1. tetragonal Cu23BiAgAs7S32 (space group P-42m, tetragonal): r²SCANh volume of the conventional unit cell 1184 Å³, number of formula units Z 1
2. tetragonal Ge2N2O (space group I4/mmm, tetragonal): MS1 volume of the conventional unit cell 131.1 Å³, number of formula units Z 2
3. cubic AgTi3 (space group Pm-3m, cubic): PET-OMat-S (machine-learned potential) volume of the conventional unit cell (Z = 1) 68.66 Å³
4. tetragonal Al17Zn6LiTe32 (space group P-4, tetragonal): HSE volume of the conventional unit cell (Z = 1) 1746 Å³